crystal, space group, functional, net magnetization [μ_B/atom]
W2FeNaO8, "P2/c, No. 13", r2SCAN+U, 0.0